We ran r2SCAN+rVV10 on Li3YPu2Te6 in C2/m and found that its net magnetization is 0.00 Bohr magnetons per atom. We ran r²SCAN on Cu2CdSnTe3Se in Cm and found that its net magnetization is 0.00 Bohr magnetons per atom. When tetragonal KCuF3 in I4/mcm is calculated with r2SCAN+D3 (remark: in its own antiferromagnetic order), the net magnetization is 0.00 Bohr magnetons per atom. We ran r²SCAN on ZnAl2GeAs4 in Cmc21 and found that its net magnetization is 0.00 Bohr magnetons per atom. When Cr2Ni9Ir in P-1 is calculated with r²SCAN, the net magnetization is 0.41 Bohr magnetons per atom. When VO2(A) in P4/ncc is calculated with r2SCAN+U, the net magnetization is 0.00 Bohr magnetons per atom. We ran r²SCAN on Tm6Fe2Cd in Immm (remark: 4f moments left out) and found that its net magnetization is 0.25 Bohr magnetons per atom. We ran r²SCAN on Rb3NaCu2F9 in P-3m1 and found that its net magnetization is 0.00 Bohr magnetons per atom. When LiYb2Fe2N3 in C2/c is calculated with r²SCAN, the net magnetization is 0.00 Bohr magnetons per atom. When Nb4Mo3Mn in P4/mmm is calculated with r²SCAN, the net magnetization is 0.00 Bohr magnetons per atom. When AgCoZnGa in F-43m is calculated with PBEsol, the net magnetization is 0.13 Bohr magnetons per atom. When LuZrN2 in R-3m is calculated with r²SCAN, the net magnetization is 0.00 Bohr magnetons per atom. When PaP2S6 in P42/m is calculated with r2SCAN+rVV10, the net magnetization is 0.11 Bohr magnetons per atom. When Ca3MnGa3Ge2(10-10) surface in P-62m (film 18.1 angstroms in thickness) is calculated with HISS, the net magnetization is 0.47 Bohr magnetons per atom. When CePdSi in P63/mmc is calculated with r²SCAN, the net magnetization is 0.00 Bohr magnetons per atom. When Rb7Th2Se8 in P-1 is calculated with r2SCAN+rVV10, the net magnetization is 0.00 Bohr magnetons per atom. When Sc2CoP in Amm2 is calculated with r²SCAN, the net magnetization is 0.00 Bohr magnetons per atom. When palmierite-type Ba3Nb2O8 in R-3m is calculated with PBEsol, the net magnetization is 0.00 Bohr magnetons per atom. We ran r²SCAN on VPd6Au2 in P-62m and found that its net magnetization is 0.00 Bohr magnetons per atom. We ran HSE06+D3 on B2 ZrCo and found that its net magnetization is 0.49 Bohr magnetons per atom. When Sr3SbBO3 in P63/mmc is calculated with r2SCANh, the net magnetization is 0.00 Bohr magnetons per atom. When BaCoGa in P21/m is calculated with r2SCAN+rVV10, the net magnetization is 0.40 Bohr magnetons per atom. We ran r²SCAN on VFeRuGe in F-43m and found that its net magnetization is 0.00 Bohr magnetons per atom. We ran r2SCAN+rVV10 on Ag5ScIn4Se10 in I-42d and found that its net magnetization is 0.00 Bohr magnetons per atom.